Computed values

We ran DFT (PBEsol) on RhPt3 [P4/mmm] and found that its volume of the unit cell (Z = 1) is 58.62 Å³.